tetragonal Ti-Pd compound Ti3Pd5 in P4/mmm, no. 123, Ti-site In (next to 9 Pd and 5 Ti), dopant: In, 16.7% / HSE06 / density of states within about 0.4 eV of the Fermi energy 0.449 states/eV per atom
Nb2CS2 contact to SnO monolayer / r2SCAN+rVV10 / unrelaxed W_sep 0.260 J/m^2 / interfacial separation d_int 3.45 Å / contact work function 5.82 eV / vacuum level (VL) shift due to the added sheet -0.592 eV
ZnGeF4 in P-1 / r2SCAN+rVV10 shifted to the HSE06 gap / refractive index in the long-wavelength limit 1.67 / electronic contribution to the dielectric constant 2.77 / real part of the complex refractive index at 589 nm 1.69 / birefringence in the long-wavelength limit 0.064 / birefringence Δn at 589 nm 0.073 / Abbe number Vd 37
monoclinic O7 Rb2 Si2 Zr1 in P2_1/m, no. 11 / r2SCAN shifted to the HSE06 gap / refractive index in the long-wavelength limit 1.69 / electronic contribution to the dielectric constant 2.87 / real part of the complex refractive index at 589 nm 1.71 / birefringence in the long-wavelength limit 0.041 / birefringence Δn at 589 nm 0.044 / Abbe number Vd 54
triclinic H1 K1 O10 P3 Y1 in P-1, no. 2 / HSE06 / electronic contribution to the dielectric constant 2.49 / index of refraction 1.58 / double refraction 0.037 / below-bandgap Fresnel reflectance 0.050 / electronic part of the polarisability (αel) 16.3 Å³ per formula unit
cubic Mg-Zn-Al compound Mg3Zn2Al in Fd-3m, no. 227 / r²SCAN / shear modulus G 35.5 GPa / tensile modulus 89.0 GPa / Poisson's ratio 0.25 / mass per unit volume 3.51 g cm⁻³ / bulk modulus B 60.4 GPa / universal anisotropic index 0.01
Gadox (Gd2O2S), temperature: 300 K / r²SCAN / lattice thermal conductivity along the a axis 16 W/m-K / lattice thermal conductivity along the b axis 16 W/m-K / κ_lat (c axis) 11 W/m-K
orthorhombic cesium silver iodide (CsAg2I3) in Pnma, no. 62 / r2SCAN+rVV10 / cv at 298 K 0.203 J/g·K
V2O3 in C2/c / Boltzmann equation in the hybrid HSE06 (remark: without scattering by spins) / max/min LTC anisotropy at room temperature (DFT-HSE06 + BTE) 1.12 / smallest eigenvalue of the HSE06 κl tensor at room temperature 20.9 W/m-K / direction-averaged lattice thermal conductivity κ_lat at room temperature from the HSE06 phonon BTE 22.04 W/m-K
HfTa2VRe4 in R-3m / r²SCAN / calculated band gap 0.00 eV
cubic cerium osmium phosphide (CeOs4P12) in Im-3, no. 204 / r²SCAN / maximum sphere-projected spin moment 0.56 Bohr magnetons
rhombohedral sodium thallium calcium chloride (Na3Tl3CaCl8) in R-3m, no. 166 / r2SCAN+rVV10 shifted to the HSE06 gap / refractive index in the long-wavelength limit 1.81 / electronic contribution to the dielectric constant 3.27 / real part of the complex refractive index at 589 nm 1.85 / birefringence in the long-wavelength limit 0.056 / birefringence Δn at 589 nm 0.061 / Abbe number Vd 26
KTbGeS4 in P21 / r2SCAN+rVV10 (remark: without LO-TO splitting) / top zone-centre optical mode 426 cm-1
Sc5PS5 in C2/m / r²SCAN / volume per atom 19.3 Å³/atom
trigonal actinium platinum bromide (AcPtBr) in P-3m1, no. 164 / r2SCAN+rVV10 / EFG Vzz (Ac) 0.182 ×10²¹ V/m² / asymmetry parameter of the electric field gradient at Ac 0.06 / EFG Vzz (Br) -2.37 ×10²¹ V/m² / asymmetry parameter of the electric field gradient at Br 0.00 / abs(CQ) for Br 17.7 MHz / highest-frequency Br NQR line 8.85 MHz
SnHg2Zn3S6 in C2 / PBEsol / density of states within about 0.4 eV of the Fermi energy 0.140 states/eV per atom